Calculated properties

GaAlNAs in P222₁ | r²SCAN+rVV10 | unit-cell volume (8 atoms): 127.5 Å³
Al2B3P4Sb in R3m | r²SCANh | unit-cell volume (hexagonal axes, Z = 3): 489.4 Å³
La3NbSb5 in P63/mcm | r²SCAN+rVV10 | cell volume (Z = 2): 497.5 Å³
LaRh₆Ge₄ in P6̄m2 | PBEsol | unit cell volume (11 atoms): 170.3 Å³
CaY₂BeO₅ in Pnma | r²SCAN | unit cell volume (36 atoms): 401.4 Å³
Ni6In2SnSb in P-6m2 | PET-OMat-S (machine-learned potential) | cell volume V: 158.4 Å³ | number of atoms in the cell: 10
beta-La | SevenNet-0 (machine-learned potential) | cell volume V (4 atoms): 148.3 Å³
CdSiBi₂ in P3m1 | LDA | unit cell volume (4 atoms): 130.7 Å³ | volume per atom: 32.67 Å³
CaAl₂Bi₂ in P6₃/mmc | HSE06 | volume of the unit cell: 303.5 Å³ | number of formula units Z: 2 | volume per atom: 30.35 Å³
HfSiO₄ in R3̄m | SevenNet-0+D3(BJ) (machine-learned potential) | conventional cell volume (hexagonal axes): 807.8 Å³ | number of atoms in the cell: 36
LaFeSiO5 in C2/c | r²SCAN | unit cell volume: 388.5 Å³ | number of atoms in the cell: 32
NaZnAs in P4/nmm | r²SCANh | cell volume V (6 atoms): 120.9 Å³
Rb₂TeS₄ in C2/m | r²SCAN+rVV10 | unit cell volume: 403.2 Å³ | number of atoms in the cell: 14
Li10Zn4O9 in P42/nmc | rigid-ion Morse (force field) | cell volume (46 atoms): 441.0 Å³
B5PAs2Sb2 in Imm2 | optPBE-vdW | cell volume V (20 atoms): 308.1 Å³ | volume per atom: 15.40 Å³
KBaBi in F4̄3m | WC | unit cell volume: 567.4 Å³ | number of atoms in the cell: 12 | volume per atom: 47.28 Å³
Cs₂PbSnICl₅ in Pmmm | PBE | unit cell volume: 396.0 Å³ | number of atoms in the cell: 10
hcp Lu | PBE+D3 | cell volume V (2 atoms): 55.39 Å³
CsK₂TlCl₄ in P2/m | r²SCAN | cell volume: 275.5 Å³ | number of formula units Z: 1
Nb₂Co₃NiSi₄ in C222 | r²SCAN | volume of the unit cell: 252.6 Å³ | number of atoms in the cell: 20
Cs₂Rb₂OAt₂ in I4/mmm | r²SCAN | unit cell volume (14 atoms): 634.9 Å³
ordered Hf₀.₂₅Zr₀.₇₅O₂ in P422 | PBEsol | unit cell volume: 130.9 Å³ | number of atoms in the cell: 12
SiPt in Pmma | PBEsol | unit-cell volume (4 atoms): 57.19 Å³
LaYCu₄O₈ in I4̄ | r²SCAN | unit cell volume (Z = 2): 320.6 Å³
Cu₈SF₆ in R3̄ | PET-MAD-S 1.6 (machine-learned potential) | unit cell volume (hexagonal axes, Z = 3): 578.0 Å³ | volume per atom: 12.84 Å³
MoMn in Cmmm | PBEsol | unit cell volume (Z = 2): 52.83 Å³
Cu₄CrSe₅ in P3̄m1 | r²SCAN+rVV10 | volume of the unit cell: 386.0 Å³ | number of atoms in the cell: 20
AlLuTa₂O₈ in P2 | SCAN | unit cell volume: 134.7 Å³ | number of formula units Z: 1 | volume per atom: 11.22 Å³
MnAl6Ge2 in P-62m | MACE-MPA-0 (machine-learned potential) | unit cell volume (9 atoms): 142.7 Å³ | volume per atom: 15.85 Å³
KLiBaZnF6 in F-43m | r²SCAN | unit cell volume: 520.8 Å³ | number of atoms in the cell: 40
C40 VSi2 in P6422 | PBE | conventional cell volume (Z = 3): 115.8 Å³
Ca2AuO2Cl in R-3m | TM | unit cell volume (hexagonal axes, 18 atoms): 339.4 Å³